First-principles data

formula  space group  lab value  functional  result
Co2PS3  P21  -  r2SCAN  shear modulus 95.6 GPa; Young's modulus 232 GPa; Poisson ratio 0.21; density 4.99 g/cm³; hydrostatic bulk modulus 134 GPa; universal anisotropy index 0.31
La3Si2  P4/mbm  density = 5.633 g/cm³ (X-ray)  r2SCAN  shear modulus 32.0 GPa; Young's modulus 81.2 GPa; Poisson ratio 0.27; density 5.55 g/cm³; hydrostatic bulk modulus 58.1 GPa; universal anisotropy index 0.27
W3B  Cmcm  -  r2SCAN  shear modulus 138 GPa; Young's modulus 364 GPa; Poisson ratio 0.32; density 17.6 g/cm³; hydrostatic bulk modulus 333 GPa; universal anisotropy index 0.54
GaScGe2  P4/mmm  -  r2SCAN  shear modulus 30.7 GPa; Young's modulus 82.2 GPa; Poisson ratio 0.34; density 6.10 g/cm³; hydrostatic bulk modulus 85.2 GPa; universal anisotropy index 0.19
CaCu5-type Cu5Y  -  -  r2SCAN  shear modulus 49 GPa; Young's modulus 130 GPa
In3AuAgPtY3  P-6  -  r2SCAN  shear modulus 43.2 GPa; Young's modulus 112 GPa; Poisson ratio 0.30; density 9.13 g/cm³; hydrostatic bulk modulus 91.5 GPa; universal anisotropy index 1.1
Ga4Pd7Y3  C2/m  -  r2SCAN  shear modulus 43.6 GPa; Young's modulus 117 GPa; Poisson ratio 0.34; density 8.64 g/cm³; hydrostatic bulk modulus 124 GPa; universal anisotropy index 0.57
Ir2TcW  Ama2  -  r2SCAN  shear modulus 213 GPa; Young's modulus 534 GPa
CuIrLa2  Amm2  -  r2SCAN  shear modulus 18.5 GPa; Young's modulus 51.1 GPa; Poisson ratio 0.38; density 9.09 g/cm³; hydrostatic bulk modulus 72.5 GPa; universal anisotropy index 0.57
GaPt8  I4/mmm  -  r2SCAN  shear modulus 65 GPa; Young's modulus 179 GPa
Zr3BN  Cmcm  -  r2SCAN  shear modulus 93 GPa; Young's modulus 236 GPa
FePd5  Cmmm  -  r2SCAN  shear modulus 66 GPa; Young's modulus 177 GPa